Calculated properties

r2SCAN gives Ga₂GeTe [P4̄m2] a M_tot of 0.00 μB per formula unit.
PBE gives LiI [Fm-3m] a M_tot of 0.00 μB per formula unit.
PBEsol gives SnAuCo₂ [P4/mmm] (remark: another spin order may be lower) a magnetic moment of 1.21 μB/formula unit.
r2SCAN predicts that Pd₈Mn₂Ta [C2/m] has a magnetic moment of 0.00 μB per formula unit.